DFT results

compound & space group & theory & volume of the conventional unit cell (hexagonal axes, Z = 3) [Å³] & volume per atom [Å³] \\
\hline
V2Co3Sn2 & R3m & r2SCAN meta-GGA & 304.5 & 14.50 \\